Calculated properties

DFT-r2SCAN predicts that Mn2RaAs2 (#139) has a molecular-field ordering temperature of 1130 K, a Weiss temperature of -2390 K and a speed of the fastest magnons of 36 km/s.

DFT-r2SCAN gives SnLaGe (#63) an elastic stiffness C11 of 92.5 GPa, an elastic stiffness C12 of 45.3 GPa, an elastic stiffness C13 of 35.0 GPa, an elastic stiffness C22 of 68.8 GPa, an elastic stiffness C23 of 45.2 GPa and an elastic stiffness C33 of 104 GPa.